- La12Co6Cu (Im-3): r2SCAN energy above hull 92 meV/atom, cohesive energy 4.16 eV/atom, states at Fermi level 0.90 per eV per atom, unenhanced Sommerfeld coefficient 40.1 mJ/(mol K²), density 6.70 g/cm³